Calculated properties

Formula & Functional & Remark & Result \\
\hline
SiGe (90.625% Ge)/Al$_{0.6875}$Ga$_{0.3125}$As$_{0.9375}$Sb$_{0.0625}$ interface on Ge(110) & HSE06 with spin–orbit coupling & - & valence band offset of the first layer with respect to the second layer 0.848 eV; theoretical band gap of the first layer 0.749 eV; theoretical band gap of the second layer 1.757 eV \\
β-(Al0.125Ga0.875)2O3/β-Al0.25In0.25Ga1.5O3 interface on β-(Al0.125Ga0.875)2O3($\bar{2}$01) & a dielectric-dependent hybrid with spin–orbit coupling & this method failed a lab check: barrier for holes & valence band offset of the first layer with respect to the second layer -0.117 eV \\
AlAsSb (18.75% Sb)/Al$_{0.25}$Ga$_{0.75}$As$_{0.8125}$Sb$_{0.1875}$ interface on AlAs$_{0.8125}$Sb$_{0.1875}$(001) & HSE06 with spin–orbit coupling & - & valence band offset of the first layer with respect to the second layer -0.373 eV; theoretical band gap of the first layer 1.649 eV; theoretical band gap of the second layer 1.267 eV \\
YGaO3/PbTiO3 on CaTiO3(001) & a dielectric-dependent hybrid with spin–orbit coupling & - & valence band offset of the first layer with respect to the second layer -1.78 eV; theoretical band gap of the first layer 6.42 eV; theoretical band gap of the second layer 2.16 eV \\
BaZr$_{0.75}$Ti$_{0.25}$O$_3$/PbSnO$_3$ interface on PbSnO$_3$(001) & a dielectric-dependent hybrid with spin–orbit coupling & - & valence band offset of the first layer with respect to the second layer -0.714 eV; theoretical band gap of the first layer 4.375 eV; theoretical band gap of the second layer 3.003 eV \\
La$_{0.5}$Bi$_{0.5}$Al$_{0.75}$Sc$_{0.25}$O$_3$/NaTa$_{0.75}$Nb$_{0.25}$O$_3$ interface on NaTa$_{0.75}$Nb$_{0.25}$O$_3$(001) & a dielectric-dependent hybrid with spin–orbit coupling & - & valence band offset of the first layer with respect to the second layer 0.451 eV; theoretical band gap of the first layer 4.163 eV; theoretical band gap of the second layer 4.138 eV \\
β-Al0.5Ga1.5O3/β-Al0.75In0.25GaO3 on β-Ga2O3(001) & a dielectric-dependent hybrid with spin–orbit coupling & this method failed a lab check: barrier for holes & valence band offset of the first layer with respect to the second layer 0.054 eV \\
Al$_{0.0625}$Ga$_{0.9375}$P$_{0.625}$Sb$_{0.375}$/Ge interface on GaAs(110) & HSE06 with spin–orbit coupling & - & valence band offset of the first layer with respect to the second layer -0.354 eV; theoretical band gap of the first layer 1.327 eV; theoretical band gap of the second layer 0.711 eV \\